First-principles data

| Compound | Space group | Method | Remark | Result |
|---|---|---|---|---|
| 2H-YCuO2 | P63/mmc | PET-OMAD-S (machine-learned potential) | - | cell volume 120.4 Å³; number of atoms in the cell 8 |
| PbS₂Se₂Sn₂Zn | P2/m | DFT (LDA) | - | cell volume V 184.0 Å³; number of formula units Z 1 |
| W3MoS7Se | Pm | r²SCAN+D3(BJ) | - | volume of the conventional unit cell (12 atoms) 219.4 Å³ |
| C₂PtS₂Sr₅ | Cm | DFT-r2SCAN | - | volume of the conventional unit cell 563.0 Å³; number of formula units Z 2 |
| MnSi₂ | I4/mcm | DFT-PBE | - | cell volume V (Z = 4) 150.5 Å³; volume per atom 12.54 Å³ |
| CdPb₃S₄ | Pm-3m | DFT-r2SCAN | - | unit cell volume 201.2 Å³; number of atoms in the cell 8; volume per atom 25.15 Å³ |
| AlHg | P-6m2 | PBE+D3 | doubtful: it relaxed to a cell whose proportions differ from the given one's by over 8% | cell volume 41.36 Å³; number of atoms in the cell 2 |
| Be₄NiPd₃ | P4/mmm | DFT-r2SCAN | - | unit cell volume 84.16 Å³; number of formula units Z 1 |
| CMoN₂Ti₂ | P-3m1 | MACE-MPA-0 (machine-learned potential) | - | unit cell volume 119.8 Å³; number of formula units Z 2 |
| CsRbAu2Cl2F4 | Cm | DFT-r2SCAN | - | cell volume V (20 atoms) 512.7 Å³ |
| CeNi₂Zn | R-3m | DFT-r2SCAN | - | cell volume V (hexagonal axes, Z = 9) 552.2 Å³ |
| HMg₂N | Fd-3m | DFT-PBEsol | - | unit cell volume 709.3 Å³; number of atoms in the cell 64 |